Simulation summary

[DFT-PBEsol] TaGe (space group F-43m): unit cell volume (Z = 4) = 194.1 Å³
[DFT-PBEsol] VCo2B4 (space group Immm): unit cell volume = 106.6 Å³, number of formula units Z = 2
[DFT-r2SCAN] YSiB (space group Imma): unit cell volume = 180.1 Å³, number of atoms in the cell = 12
[DFT (LDA)] CdZnMgSe3 (space group P1): unit cell volume (Z = 2) = 299.6 Å³, volume per atom = 24.97 Å³
[MS0] Rb2Cs2TeSSe4 (space group Cm): unit cell volume = 771.3 Å³, number of formula units Z = 2
[DFT-PBE] cubic GaAs: unit cell volume (Z = 4) = 190.0 Å³
[DFT-r2SCAN] Ag2RuSbO6 (space group C2): unit cell volume = 272.6 Å³, number of atoms in the cell = 20
[DFT-r2SCAN] GaIn2AlMg10Ca2 (space group C2): unit cell volume = 750.1 Å³, number of formula units Z = 2
[DFT (LDA)] CuSiP2 (space group I-42d): unit cell volume (16 atoms) = 275.2 Å³
[DFT-r2SCAN] CuHoSb2 (space group P4/nmm): unit cell volume (8 atoms) = 179.8 Å³
[r2SCAN+U] Tl2CuNiCl6 (space group I4/mmm): unit cell volume = 466.0 Å³, number of formula units Z = 2, volume per atom = 23.30 Å³
[DFT-r2SCAN] CsInCl2 (space group C2/c): unit cell volume = 593.5 Å³, number of formula units Z = 4
[DFT-PBEsol] β-HgS: unit cell volume (8 atoms) = 202.9 Å³, volume per atom = 25.36 Å³
[DFT-r2SCAN] MgFeGa (space group I4/mmm): unit cell volume (12 atoms) = 203.6 Å³
[DFT-r2SCAN] In2C3N6 (space group R-3c): unit cell volume (hexagonal axes, Z = 6) = 929.9 Å³, volume per atom = 14.09 Å³
[PET-OMat-S (machine-learned potential)] Cu3Pt4Co (space group I4/mmm): unit cell volume = 220.0 Å³, number of atoms in the cell = 16